Simulation summary

Within r2SCAN+U, RbNiFeF6 in P312, trigonal is found to have a mean atoms-in-molecules (AIM) charge on Rb of 0.94 e, a mean atoms-in-molecules (AIM) charge on Ni of 1.49 e, a mean atoms-in-molecules (AIM) charge on Fe of 2.13 e and a mean atoms-in-molecules (AIM) charge on F of -0.76 e.
Gd3NCl6 in P-1 was studied in r2SCAN, where its mean atoms-in-molecules (AIM) charge on Gd equals 2.05 e, its mean atoms-in-molecules (AIM) charge on N equals -1.69 e and its mean atoms-in-molecules (AIM) charge on Cl equals -0.74 e.
ZnGa5Bi in P4/mmm, tetragonal was studied in r2SCAN, where its mean atoms-in-molecules (AIM) charge on Zn equals 0.11 e, its mean atoms-in-molecules (AIM) charge on Ga equals -0.03 e and its mean atoms-in-molecules (AIM) charge on Bi equals 0.05 e.
Within r2SCAN, Li3CuO3 in P4_2/mnm, tetragonal is found to have a mean atoms-in-molecules (AIM) charge on Li of 0.89 e, a mean atoms-in-molecules (AIM) charge on Cu of 1.19 e and a mean atoms-in-molecules (AIM) charge on O of -1.28 e.
Y2Ir5InGa2 in P4/mbm, tetragonal was studied in r2SCAN, where its mean atoms-in-molecules (AIM) charge on Y equals 1.81 e, its mean atoms-in-molecules (AIM) charge on Ir equals -1.04 e, its mean atoms-in-molecules (AIM) charge on In equals 0.70 e and its mean atoms-in-molecules (AIM) charge on Ga equals 0.44 e.
Ca5Ga2Al3Sn in P-6m2, hexagonal was studied in r2SCAN, where its mean atoms-in-molecules (AIM) charge on Ca equals 1.30 e, its mean atoms-in-molecules (AIM) charge on Ga equals -1.93 e, its mean atoms-in-molecules (AIM) charge on Al equals -0.07 e and its mean atoms-in-molecules (AIM) charge on Sn equals -2.40 e.
Within r2SCAN, In2WO6 in P2/c, monoclinic is found to have a mean atoms-in-molecules (AIM) charge on In of 2.04 e, a mean atoms-in-molecules (AIM) charge on W of 3.13 e and a mean atoms-in-molecules (AIM) charge on O of -1.20 e.
Mg2PdAu4 in I4/mmm, tetragonal was studied in r2SCAN, where its mean atoms-in-molecules (AIM) charge on Mg equals 1.62 e, its mean atoms-in-molecules (AIM) charge on Pd equals -0.53 e and its mean atoms-in-molecules (AIM) charge on Au equals -0.67 e.
Within r2SCAN, TiRh8Sn2 in Immm, orthorhombic is found to have a mean atoms-in-molecules (AIM) charge on Ti of 1.56 e, a mean atoms-in-molecules (AIM) charge on Rh of -0.38 e and a mean atoms-in-molecules (AIM) charge on Sn of 0.73 e.
Within r2SCAN, ScZrAl2 in Cmmm, orthorhombic is found to have a mean atoms-in-molecules (AIM) charge on Sc of 1.24 e, a mean atoms-in-molecules (AIM) charge on Zr of 0.75 e and a mean atoms-in-molecules (AIM) charge on Al of -0.99 e.
Zn7(SO4)2(OH)10 in P-1, triclinic was studied in r2SCAN, where its mean atoms-in-molecules (AIM) charge on Zn equals 1.39 e, its mean atoms-in-molecules (AIM) charge on H equals 0.62 e, its mean atoms-in-molecules (AIM) charge on S equals 4.04 e and its mean atoms-in-molecules (AIM) charge on O equals -1.33 e.
Within r2SCAN, Ni14GaAl in P4/mmm, tetragonal is found to have a mean atoms-in-molecules (AIM) charge on Ni of -0.18 e, a mean atoms-in-molecules (AIM) charge on Ga of 0.45 e and a mean atoms-in-molecules (AIM) charge on Al of 2.03 e.
Within r2SCAN, Hf4Ni2Al5 in P2/m, monoclinic is found to have a mean atoms-in-molecules (AIM) charge on Hf of 1.25 e, a mean atoms-in-molecules (AIM) charge on Ni of -1.82 e and a mean atoms-in-molecules (AIM) charge on Al of -0.28 e.
LaFeCoGe2 in I-4m2, tetragonal was studied in r2SCAN, where its mean atoms-in-molecules (AIM) charge on La equals 1.52 e, its mean atoms-in-molecules (AIM) charge on Fe equals 0.15 e, its mean atoms-in-molecules (AIM) charge on Co equals -0.15 e and its mean atoms-in-molecules (AIM) charge on Ge equals -0.76 e.
C2H4LiO5P in P2_1/c, monoclinic was studied in r2SCAN+rVV10, where its mean atoms-in-molecules (AIM) charge on Li equals 0.91 e, its mean atoms-in-molecules (AIM) charge on H equals 0.39 e, its mean atoms-in-molecules (AIM) charge on C equals 0.51 e, its mean atoms-in-molecules (AIM) charge on P equals 3.66 e and its mean atoms-in-molecules (AIM) charge on O equals -1.43 e.
LaPdPt2 in R-3m, rhombohedral was studied in r2SCAN, where its mean atoms-in-molecules (AIM) charge on La equals 1.62 e, its mean atoms-in-molecules (AIM) charge on Pd equals -0.29 e and its mean atoms-in-molecules (AIM) charge on Pt equals -0.66 e.